{"compound": "B2 CoAl", "space_group": "Pm-3m", "system": "Co-site Mo (MoCo), 1 of 16 replaced", "method": "HSEsol", "electronic density of states near the Fermi level (within about 0.4 eV) [states/eV per atom]": 0.191}
{"compound": "Ca2ZrSnO6", "space_group": "R3", "system": "n-type conduction", "method": "HSE06 + spin-orbit coupling", "600 K Seebeck coefficient when doped to 1e+18 carriers per cubic centimeter [uV/K]": -652, "600 K Seebeck coefficient when doped to 1e+19 carriers per cubic centimeter [uV/K]": -454, "600 K Seebeck coefficient when doped to 1e+20 carriers per cubic centimeter [uV/K]": -262, "600 K Seebeck coefficient when doped to 1e+21 carriers per cubic centimeter [uV/K]": -102}
{"compound": "Hf2Ni2Pd", "space_group": "P4/mbm", "method": "r2SCAN", "Bader partial charge averaged over Hf sites [e]": 1.63, "Bader partial charge averaged over Ni sites [e]": -1.16, "Bader partial charge averaged over Pd sites [e]": -0.96}
{"compound": "CsRb2PdF5", "space_group": "P4/mbm", "method": "r2SCAN", "rms vibrational amplitude of cesium along a single axis at T = 0 K [Å]": 0.051, "rms vibrational amplitude of rubidium along a single axis at T = 0 K [Å]": 0.050, "rms vibrational amplitude of palladium along a single axis at T = 0 K [Å]": 0.041, "rms vibrational amplitude of fluorine along a single axis at T = 0 K [Å]": 0.077}
{"compound": "CrVO4-type TlPO4", "method": "r2SCAN + spin-orbit coupling", "undoped Seebeck coefficient at 900 K [uV/K]": -610}
{"compound": "La7Ga3N2", "space_group": "Cmmm", "method": "r2SCAN", "electric field gradient (EFG) V_zz at nitrogen nuclei [×10²¹ V/m²]": -1.36, "asymmetry parameter of the electric field gradient at N": 0.42, "modulus of the nitrogen nuclear quadrupole coupling e²Qq/h [MHz]": 0.675, "highest N NQR frequency [MHz]": 0.577}
{"compound": "Ni2CoSn", "space_group": "F-43m", "method": "PBEsol+DMFT", "max. long-lived d moment (PM state) [μB]": 0.561, "largest instantaneous d-shell magnetic moment [μB]": 1.452, "quasiparticle mass enhancement": 1.879}
{"compound": "Li5NiCl8", "space_group": "Cmmm", "method": "r2SCAN+U shifted to the HSE06 gap", "long-wavelength index of refraction": 1.99, "electronic dielectric constant": 3.96, "index of refraction at 589 nm": 1.43, "zero-frequency electronic birefringence Δn(0)": 0.265, "refractive-index anisotropy at 589 nm": 0.232, "absorption threshold for vertical transitions at α = 1 μm⁻¹ [eV]": 1.69}
{"compound": "CaNi2F6", "space_group": "P-31m", "method": "HSE06", "highest zone-centre vibrational wavenumber from HSE06, excluding the LO shift [cm^-1]": 464, "HSE06 I_IR of the most intense line [km/mol per formula unit]": 1123, "total IR intensity per unit volume (HSE06) [km/mol per Å³]": 17.63, "HSE06-calculated ratio of the strongest infrared line's strength to the summed strength of all lines [%]": 55, "wavenumber of the most intense infrared band calculated with HSE06 [cm^-1]": 361}
{"compound": "SnI2", "space_group": "C2/m", "method": "r2SCAN+rVV10", "formation enthalpy [eV/atom]": -0.52, "expt.": "formation enthalpy = -143.5 kJ/mol, or -0.4958 eV/atom (298 K)"}
{"compound": "Ba2Au4Sn3Sb", "space_group": "C222", "system": "In substituting for Au (site 1 of 3), 1 in 12", "method": "GAM", "electronic density of states near the Fermi level (within about 0.4 eV) [states/eV per atom]": 0.413}
{"compound": "TiPtGa", "space_group": "P63/mmc", "method": "r2SCAN", "nearest-neighbour Pt–Ga distance [Å]": 2.52, "nearest-neighbour Ti–Ti distance [Å]": 2.77}